Simulation summary

* PtBaTe (P63/mmc, #194): r2SCAN+rVV10 rms atomic displacement of barium per Cartesian direction at 0 K 0.040 Å, rms atomic displacement of platinum per Cartesian direction at 0 K 0.038 Å, rms atomic displacement of tellurium per Cartesian direction at 0 K 0.038 Å
* Rb2SiBr6 (Fm-3m, #225): r2SCAN+rVV10 ΔE_f -1.3 eV per atom
* Cd4TeSe3 (Pmm2, #25), electron self-trapping: r2SCAN+rVV10 (remark: no self-trapped carrier was found) stabilisation energy of the self-trapped state 0.00 eV
* AlPd4Sc2Y (R-3m, #166): r²SCAN ρλ product along the least favorable axis 17.6 ×10⁻¹⁶ Ω m²